Computed values

## Mo1 Sn3 V12 (Pmmm, no. 47)
r2SCAN results
formation energy: -0.09 eV/atom

## Cu2 Ni15 Sc2 (R-3m, no. 166)
r2SCAN results
formation energy: -0.14 eV/atom

## Rh1 Zn1 Zr2 (Amm2, no. 38)
r2SCAN results
formation energy: -0.55 eV/atom

## Pd2 Pt6 V1 (C2/m, no. 12)
r2SCAN results
formation energy: -0.23 eV/atom

## Br6 Hg1 Np1 Sn1 (P312, no. 149)
r2SCAN+rVV10 results
formation energy: -1.10 eV/atom

## RbTlCoI4 (P21/m)
r2SCAN+U+rVV10 results
formation energy: -0.82 eV/atom

## eulytine-type BGO
r2SCAN+rVV10 results
formation energy: -1.65 eV/atom

## Al2 Pt2 Si1 Zn1 (I-42d, no. 122)
PBEsol results
formation energy: -0.69 eV/atom

## Ge3TeSe2 (P3m1)
r2SCAN+rVV10 results
formation energy: -0.13 eV/atom

## Cu6As (R-3m)
r2SCAN results
formation energy: 0.06 eV/atom

## Mg19 N10 P2 Te1 (P63/mmc, no. 194)
r2SCAN results
formation energy: -0.85 eV/atom

## As4 Pd1 Pt3 Sr2 (P-4m2, no. 115)
r2SCAN results
formation energy: -0.86 eV/atom

## Ru3 Sc2 Sn1 (Cmmm, no. 65)
r2SCAN results
formation energy: -0.53 eV/atom

## Y4ScMg (P4/mmm)
r2SCAN results
formation energy: 0.01 eV/atom

## C17H16O5 (P-1, no. 2)
r2SCAN+rVV10 results
formation energy: -0.20 eV/atom

## Ag1 In8 Y2 (P4/mmm, no. 123)
r2SCAN results
formation energy: -0.38 eV/atom